Calculated properties

| Formula | Space group | Method | Remark | Result |
|---|---|---|---|---|
| rhombohedral CaBa2B2O6 | R-3m | PBEsol | - | unit cell volume (hexagonal axes, Z = 3) 449.8 Å³; volume per atom 13.63 Å³ |
| rhombohedral AlGa2In2N5 | R3m | GFN1-xTB (tight binding) | - | unit cell volume (hexagonal axes) 433.4 Å³; number of formula units Z 3 |
| hexagonal HfO | P-62m | r2SCAN | - | conventional cell volume 74.64 Å³; number of formula units Z 3 |
| hexagonal ZnTe | P6_3mc | SevenNet-l3i5 (machine-learned potential) | - | volume of the conventional unit cell (4 atoms) 118.7 Å³; volume per atom 29.66 Å³ |
| trigonal Hg6S3Se2Te | P3m1 | PBEsol | doubtful: two programs disagree under PBEsol | unit cell volume (12 atoms) 335.4 Å³ |
| BAlAs2 | P-3m1 | MACE-MPA-0 (machine-learned potential) | - | cell volume V (Z = 1) 62.89 Å³ |
| monoclinic SnCuO3 | C2/m | MACE-MPA-0 (machine-learned potential) | - | unit cell volume 267.7 Å³; number of atoms in the cell 20 |
| monoclinic BiAlTe2 | C2/c | PBEsol | - | cell volume 483.7 Å³; number of formula units Z 4 |
| monoclinic Ni3PdGe2Si2 | Pm | PBEsol | - | volume of the conventional unit cell (8 atoms) 105.3 Å³; volume per atom 13.16 Å³ |
| HfTiNb2Se8 | C2/m | rVV10 | - | cell volume V (24 atoms) 559.8 Å³; volume per atom 23.33 Å³ |
| Al7P2As3Bi2 | R3m | SevenNet-0 (machine-learned potential) | - | conventional cell volume (hexagonal axes) 1047 Å³; number of atoms in the cell 42; volume per atom 24.93 Å³ |
| AgCu2Al3In | Amm2 | PET-OMat-S (machine-learned potential) | - | cell volume V 458.4 Å³; number of formula units Z 4 |